DFT results

Task: estimate the PBEsol+DMFT result for WNb [Cmmm, #65].
Answer: electronic specific heat coefficient 2.860 mJ/(mol K²)

Q: What does PBEsol+DMFT give for Ni$_{2}$MgSb [Fm$\bar{3}$m, #225]?
A: The electronic specific heat coefficient is 4.524 mJ/(mol K²).

Task: estimate the PBEsol+DMFT result for In$_{2}$NiAgAu$_{2}$ [C2, #5].
Answer: electronic specific heat coefficient 9.072 mJ/(mol K²)

Q: What does PBEsol+DMFT give for HfRu$_{2}$Ge$_{2}$ [I4/mmm, #139]?
A: The electronic specific heat coefficient is 4.055 mJ/(mol K²).

Task: estimate the PBEsol+DMFT result for Ti$_{2}$CO [P4/mmm, #123].
Answer: electronic specific heat coefficient 5.348 mJ/(mol K²)

Q: What does PBEsol+DMFT give for Nb$_{2}$CSb [P6$_{3}$/mmc, #194] (in the unit cell of Hf$_{2}$CSb)?
A: The electronic specific heat coefficient is 9.628 mJ/(mol K²).

Task: estimate the PBEsol+DMFT result for Zr6RuInSi [P-6].
Answer: electronic specific heat coefficient 23.787 mJ/(mol K²)

Q: What does PBEsol+DMFT give for ordered Hf$_{1.5}$Ti$_{2.5}$Zn [Amm2, #38]?
A: The electronic specific heat coefficient is 14.660 mJ/(mol K²).

Task: estimate the PBEsol+DMFT result for 1T-MoSe$_{2}$ (in the unit cell of NbSe$_{2}$).
Answer: electronic specific heat coefficient 3.927 mJ/(mol K²)

Task: estimate the PBEsol+DMFT result for the (111) face of L12 Ni$_{3}$Pt (thickness t = 4.2 Å).
Answer: electronic specific heat coefficient 131.40 mJ/(mol K²)

Q: What does PBEsol+DMFT give for RhAg2Cu3 [P3m1]?
A: The electronic specific heat coefficient is 12.180 mJ/(mol K²).

Q: What does PBEsol+DMFT give for MoVS$_{3}$Se [Cm, #8]?
A: The electronic specific heat coefficient is 12.024 mJ/(mol K²).

Q: What does PBEsol+DMFT give for Pt$_{2}$PdAsTe [P2$_{1}$/m, #11] (in the unit cell of PdNi$_{2}$AsTe)?
A: The electronic specific heat coefficient is 6.405 mJ/(mol K²).

Q: What does PBEsol+DMFT give for the (100) face of Mo$_{6}$WNb$_{2}$ [C2/m, #12] (thickness t = 12.1 Å)?
A: The electronic specific heat coefficient is 14.418 mJ/(mol K²).

Q: What does PBEsol+DMFT give for RhIr$_{2}$VY$_{2}$ [C2/m, #12]?
A: The electronic specific heat coefficient is 9.930 mJ/(mol K²).

Q: What does PBEsol+DMFT give for ordered NiWSi$_{1.5}$Ge$_{0.5}$ [P4mm, #99]?
A: The electronic specific heat coefficient is 7.304 mJ/(mol K²).